- MnSn2(BO3)2 (space group C2/m), calculated at 600 K: r2SCAN+U+rVV10 median mean free path of heat-carrying phonons 11 nm, median vg of heat-carrying phonons 1.9 km/s, median phonon lifetime (heat-carrying modes) 5.4 ps
- Mg2Ta2O7 (space group P-1), calculated at 600 K: r2SCAN median mean free path of heat-carrying phonons 3.4 nm, median vg of heat-carrying phonons 2.7 km/s, median phonon lifetime (heat-carrying modes) 1.6 ps
- double perovskite Ba2ScTaO6, calculated at 600 K: r2SCAN median mean free path of heat-carrying phonons 10 nm, median vg of heat-carrying phonons 3.2 km/s, median phonon lifetime (heat-carrying modes) 4.1 ps
- K3B6O10Br (space group R3m), at 300 K: r2SCAN median mean free path of heat-carrying phonons 8.4 nm, median vg of heat-carrying phonons 2.2 km/s, median phonon lifetime (heat-carrying modes) 6.0 ps
- Sr2YOsO6 (space group P21/c), at 600 K: r2SCAN median mean free path of heat-carrying phonons 12 nm, median vg of heat-carrying phonons 2.9 km/s, median phonon lifetime (heat-carrying modes) 4.1 ps
- Ag2ScAlTe4 (space group I-4), at 300 K: r2SCAN+rVV10 median mean free path of heat-carrying phonons 21 nm, median vg of heat-carrying phonons 1.3 km/s, median phonon lifetime (heat-carrying modes) 15 ps
- BiCuO3 (space group Pnma), at 300 K: r2SCAN median mean free path of heat-carrying phonons 32 nm, median vg of heat-carrying phonons 2.0 km/s, median phonon lifetime (heat-carrying modes) 18 ps
- Co2FeAl (space group Fm-3m), at 600 K: r2SCAN median mean free path of heat-carrying phonons 18 nm, median vg of heat-carrying phonons 3.5 km/s, median phonon lifetime (heat-carrying modes) 5.4 ps
- Zn(OH)2 (space group P212121), at 300 K: r2SCAN median mean free path of heat-carrying phonons 57 nm, median vg of heat-carrying phonons 2.1 km/s, median phonon lifetime (heat-carrying modes) 23 ps
- CuWO4 (space group P-1), calculated at 600 K: r2SCAN median mean free path of heat-carrying phonons 16 nm, median vg of heat-carrying phonons 2.6 km/s, median phonon lifetime (heat-carrying modes) 5.5 ps
- TiFeCoAl (space group F-43m), at 300 K: r2SCAN median mean free path of heat-carrying phonons 61 nm, median vg of heat-carrying phonons 3.7 km/s, median phonon lifetime (heat-carrying modes) 20 ps
- Cs4Mg3H10 (space group Cmce), at 300 K: r2SCAN median mean free path of heat-carrying phonons 42 nm, median vg of heat-carrying phonons 1.8 km/s, median phonon lifetime (heat-carrying modes) 28 ps
- VOCl (space group Pmmn), calculated at 300 K: r2SCAN+U+rVV10 median mean free path of heat-carrying phonons 34 nm, median vg of heat-carrying phonons 3.3 km/s, median phonon lifetime (heat-carrying modes) 11 ps
- ZrTe (space group P-6m2), at 600 K: r2SCAN median mean free path of heat-carrying phonons 24 nm, median vg of heat-carrying phonons 2.5 km/s, median phonon lifetime (heat-carrying modes) 8.8 ps
- K5Pr4Si4O16F (space group I-4), at 600 K: r2SCAN median mean free path of heat-carrying phonons 14 nm, median vg of heat-carrying phonons 2.9 km/s, median phonon lifetime (heat-carrying modes) 3.0 ps
- ilmenite MgSnO3, calculated at 300 K: r2SCAN median mean free path of heat-carrying phonons 94 nm, median vg of heat-carrying phonons 3.7 km/s, median phonon lifetime (heat-carrying modes) 20 ps
- MnAl2Te4 (space group I-42m), calculated at 300 K: r2SCAN+rVV10 median mean free path of heat-carrying phonons 61 nm, median vg of heat-carrying phonons 1.7 km/s, median phonon lifetime (heat-carrying modes) 32 ps
- Al5C3N (space group P6_3/mmc), calculated at 600 K: r2SCAN median mean free path of heat-carrying phonons 6.9 nm, median vg of heat-carrying phonons 5.1 km/s, median phonon lifetime (heat-carrying modes) 1.5 ps
- BaAgP (space group P6_3/mmc), calculated at 300 K: r2SCAN+rVV10 median mean free path of heat-carrying phonons 23 nm, median vg of heat-carrying phonons 1.8 km/s, median phonon lifetime (heat-carrying modes) 13 ps
- GeRuS (space group Pmn2_1), calculated at 600 K: r2SCAN median mean free path of heat-carrying phonons 31 nm, median vg of heat-carrying phonons 3.2 km/s, median phonon lifetime (heat-carrying modes) 8.9 ps
- FeBr3 (space group R-3), calculated at 300 K: r2SCAN+U+rVV10 median mean free path of heat-carrying phonons 20 nm, median vg of heat-carrying phonons 1.7 km/s, median phonon lifetime (heat-carrying modes) 10 ps
- SrZrTeO6 (space group P-31c), calculated at 300 K: r2SCAN median mean free path of heat-carrying phonons 24 nm, median vg of heat-carrying phonons 2.4 km/s, median phonon lifetime (heat-carrying modes) 9.5 ps
- MnOF (space group C2/m), calculated at 300 K: r2SCAN+U median mean free path of heat-carrying phonons 29 nm, median vg of heat-carrying phonons 3.9 km/s, median phonon lifetime (heat-carrying modes) 6.6 ps
- BaCuScSe3 (space group Cmcm), calculated at 300 K: r2SCAN median mean free path of heat-carrying phonons 19 nm, median vg of heat-carrying phonons 2.0 km/s, median phonon lifetime (heat-carrying modes) 9.7 ps
- MnSnTeO6 (space group P321), at 600 K: r2SCAN+U median mean free path of heat-carrying phonons 32 nm, median vg of heat-carrying phonons 3.0 km/s, median phonon lifetime (heat-carrying modes) 9.2 ps
- Ca3Al2O6 (space group I4/mmm), calculated at 300 K: r2SCAN median mean free path of heat-carrying phonons 5.7 nm, median vg of heat-carrying phonons 4.5 km/s, median phonon lifetime (heat-carrying modes) 1.8 ps
- FeB-type MnB (space group Pnma), at 600 K: r2SCAN median mean free path of heat-carrying phonons 56 nm, median vg of heat-carrying phonons 4.7 km/s, median phonon lifetime (heat-carrying modes) 11 ps
- LiNbO3-type PbZnO3 (space group R3c), calculated at 300 K: r2SCAN median mean free path of heat-carrying phonons 46 nm, median vg of heat-carrying phonons 2.4 km/s, median phonon lifetime (heat-carrying modes) 17 ps
- LiLaTiO4 (space group P4/nmm), at 600 K: r2SCAN median mean free path of heat-carrying phonons 4.2 nm, median vg of heat-carrying phonons 3.2 km/s, median phonon lifetime (heat-carrying modes) 1.6 ps
- Y2NiTiO6 (space group P21/c), at 300 K: r2SCAN+U median mean free path of heat-carrying phonons 46 nm, median vg of heat-carrying phonons 3.5 km/s, median phonon lifetime (heat-carrying modes) 10 ps
- NiCoGeO4 (space group Imma), calculated at 300 K: r2SCAN+U median mean free path of heat-carrying phonons 140 nm, median vg of heat-carrying phonons 3.7 km/s, median phonon lifetime (heat-carrying modes) 30 ps
- SrPdTeO6 (space group P312), calculated at 600 K: r2SCAN median mean free path of heat-carrying phonons 14 nm, median vg of heat-carrying phonons 2.7 km/s, median phonon lifetime (heat-carrying modes) 5.7 ps